Simulation summary

Al2GeTe [I-42d] / DFT-r2SCAN / refractive indices for light polarised (across c): 3.174 / refractive indices for light polarised (along c): 3.151
Sr₃Al₃NbSi₂O₁₄ [#150] / DFT-r2SCAN / refractive indices for light polarised (across c): 1.749 / refractive indices for light polarised (along c): 1.788
YInTe₃ [#40] / DFT-r2SCAN / refractive indices for light polarised (along a): 2.852 / refractive indices for light polarised (along b): 2.473 / refractive indices for light polarised (along c): 2.939
Na2ZnSi2O6 [Fdd2] / DFT-r2SCAN / refractive indices for light polarised (along a): 1.581 / refractive indices for light polarised (along b): 1.579 / refractive indices for light polarised (along c): 1.586